First-principles data

formula & symmetry & system & theory & result \\
\hline
Nb-Co-Mo compound NbCoMo$_{4}$ & Cmm2, #35 & with the lattice vectors of NbWMo$_{4}$ & r²SCAN & average DOS within approximately ±0.2 eV of the Fermi level 0.703 states/eV per atom; spin polarization near E$_{F}$ -11.07 %; highest spin moment of any atom 2.037 μB \\
La-Pd-Ga compound LaPd$_{2}$Ga & R$\bar{3}$m, #166 & with the lattice vectors of LaNi$_{2}$Ga & HSE & average DOS within approximately ±0.2 eV of the Fermi level 0.433 states/eV per atom; average Fermi velocity 6.311 10⁵ m/s \\